Computed values

crystal & symmetry & method & result \\
\hline
MgSiP$_{2}$ & No. 8 & DFT-PBEsol & volume of the unit cell (16 atoms) 333.0 Å³ \\
Li2IrPt & P-6m2 & r2SCAN+rVV10 & unit cell volume (Z = 1) 53.08 Å³ \\
Mg$_{2}$CdSbCl$_{3}$ & No. 123 & PET-OMAD-S (machine-learned potential) & conventional cell volume (Z = 1) 169.1 Å³; volume per atom 24.16 Å³ \\
In$_{3}$GaTe$_{4}$ & No. 8 & PET-OMAD-S+D3(BJ) (machine-learned potential) & cell volume 503.5 Å³; number of formula units Z 2 \\
InAl2 & P-3m1 & DFT-PBE & unit-cell volume (3 atoms) 61.15 Å³ \\
VWGe4 & C2/m & r2SCAN+SOC & cell volume V (12 atoms) 177.2 Å³ \\
MnGa$_{4}$ & No. 229 & DFT-PBEsol & cell volume 167.9 Å³; number of formula units Z 2 \\
RbCdSbF$_{6}$ & No. 149 & SevenNet-0 (machine-learned potential) & unit cell volume (9 atoms) 190.4 Å³; volume per atom 21.16 Å³ \\
PtAu & No. 74 & EAM (force field) & volume of the unit cell 272.8 Å³; number of formula units Z 8 \\
InCuHfSe$_{3}$ & No. 11 & DFT (r2SCAN) & cell volume V (Z = 2) 292.1 Å³ \\
CsRb$_{2}$InBr$_{2}$Cl$_{2}$ & No. 10 & SCAN+rVV10 & cell volume V 308.1 Å³; number of atoms in the cell 8 \\
C2H12N6O8S2Zn & I-42d & r2SCAN+rVV10 & cell volume V (124 atoms) 1249 Å³ \\
KNaFeF$_{4}$ & No. 42 & DFT-PBEsol & cell volume (28 atoms) 413.7 Å³ \\
SrPd$_{4}$O$_{8}$ & No. 166 & DFT (r2SCAN) & conventional cell volume (hexagonal axes, Z = 3) 589.3 Å³ \\
RbCl & R3m & DFT (LDA) & volume of the conventional unit cell (hexagonal axes) 387.2 Å³; number of formula units Z 6 \\
CsYSnI$_{6}$ & No. 149 & r2SCAN+rVV10 & unit-cell volume 444.0 Å³; number of atoms in the cell 9 \\